Simulation summary

Calculations on BaSrBe₄P₄ (space group P4/mmm) with DFT (r2SCAN) yield a calculated band gap of 0.50 eV.

Calculations on MgZn₂Se₂Te (space group P3m1) with DFT-PBE yield an effective mass of electrons of 0.12 m_0.

Calculations on GaP:Be ([Be] = 10^17 cm⁻³, growth temperature 900 °C, anion share 0) with HSE (33% exact exchange) defect energies in mass action yield a log₁₀(p/cm⁻³) of 16.98.

Calculations on ScAlN₂ (space group R3m) (on the lattice of GaAlN2) with rSCAN yield a calculated band gap of 3.49 eV.

Calculations on ReO3 (space group Pm-3m) with DFT (r2SCAN) yield a heat of formation of -1.76 eV/atom. When ReO3 (cubic, Pm-3m) is measured, the formation enthalpy is -610.9 kJ/mol (298 K).

With DFT-PBE, we obtain for calcium lanthanum sulphide (space group I4̄2d) a mass per unit volume of 4.50 g/cm³, an energy above the convex hull of competing phases of 13 meV per atom and a cohesive energy (E_coh) of 5.41 eV/atom. Experimentally, CaLa2S4 (I-43d) has a density of 4.61 g/cm³.

With hybrid DFT (HSE06), we obtain for K2Mg(CO3)2 (space group R-3m) (remark: without LO-TO splitting) a top zone-centre optical mode of 1481 cm^-1.

With r2SCAN+D3(BJ)-ATM, we obtain for an atomically thin sheet of SnCuO₂ (space group P4mm) (2 layers) a cleavage energy E_cl of 0.27 J/m².

Calculations on Fe substituting for Ga (next to 3 As and 1 P) in Ga6P3As2Sb (space group P3m1) (16.7% Fe) with DFT (r2SCAN) (remark: doubtful: the moment doesn't fit the electron count, so bands are partly filled on this k-mesh) yield a net magnetic moment of the simulation cell (spin only) of 3.793 μ_B and a maximum spin magnetic moment on a single atom of 3.204 μ_B.

Calculations on HfMoB₄ (space group P6/mmm) with DFT (r2SCAN) yield a heat of formation of -0.67 eV/atom.

With hybrid DFT (HSE06), we obtain for caesium auride (space group Pm3̄m) (+0.5% biaxial strain in the (001) plane) a calculated direct band gap of 1.531 eV.

Calculations on Hg₉Se (space group R3̄m) with r2SCAN+rVV10, for the best-conducting or the mean polarisation yield a lowest plasmon energy for the most conductive or the average polarisation of 7.42 eV.

With hybrid DFT (HSE06), we obtain for BeB₂O₄ (space group P3₁) a calculated smallest direct band-gap energy E_g,dir of 9.69 eV, a mass per unit volume of 3.18 g/cm³ and an energy above the convex hull of competing phases of 15 meV per atom.

With DFT-PBEsol, we obtain for LiNb2B2 (space group P4/mbm) an Allen–Dynes logarithmic average frequency of 28.2 meV, a London magnetic penetration depth of the defect-free crystal of 69 nm, a coherence length ξ of the defect-free superconductor of 103 nm, a superconducting gap variation over the Fermi surface of 51 % and a λ_ep⟨(ħω)²⟩ of 817 meV².

With DFT-PBE, we obtain for NiAs-type scandium monotelluride a mean atomic volume of 25.7 Å3/atom.

Calculations on Pb₂CuIn₃Se₇ (space group Cm) with hybrid DFT (HSE06) yield a calculated smallest direct band-gap energy E_g,dir of 1.42 eV.

Calculations on plumbous chloride (space group Fm3̄m) with DFT (r2SCAN) yield a static dielectric constant of 33.9. Measurements on PbCl2 (C23, Pnma) find a static permittivity of 33.5 (at 5 MHz).

Calculations on digallium pentatelluride (space group I4/m) with r2SCAN+rVV10 yield a static dielectric constant of 21.9.

Calculations on CaIr4Be2Zn2 (space group I4/mmm) with DFT (r2SCAN) yield a mean atomic volume of 14.7 Å3/atom.

With rVV10, we obtain for B1 titanium(IV) carbide (-0.8% biaxial strain in the (110) plane) a DOS within ~0.2 eV of E_F of 0.151 states/eV per atom, an avg. Fermi velocity v_F of 5.528 10⁵ m/s, a directionally averaged bare plasma frequency of 3.556 eV, a directionally averaged resistivity–mean free path product of 23.80 10⁻¹⁶ Ω m², a strain energy of 2.263 meV per atom and an average of the two in-plane principal stresses (tension taken as positive) of -4.301 GPa.

With DFT (r2SCAN), we obtain for Ni₄GeSi (space group P2₁/m) (no spin) a heat of formation of -0.39 eV/atom.

Calculations on Cr2VO3Cl3 (space group Pmmn) with DFT-PBE yield a calculated band gap of 0.14 eV.

Calculations on CsWO₃F (space group Cm) with hybrid DFT (HSE06) yield a calculated band gap of 3.17 eV.

With hybrid DFT (HSE06), we obtain for InTiTaO₆ (space group P2₁/c) a calculated smallest direct band-gap energy E_g,dir of 5.13 eV, a mass per unit volume of 7.09 g/cm³ and an energy above the convex hull of competing phases of 17 meV per atom.